DFT results

compound; space group; case; functional; remark; density of states within about 0.4 eV of the Fermi level [states/eV per atom]
Ag2GeSbS4; No. 31; As replacing S (As_S) (site 2 of 3), sublattice concentration 1/16; r2SCAN+SOC; doubtful: the cells may differ in a second way, such as a distortion that only some of them made, so their differences needn't come from the stated change; 0.140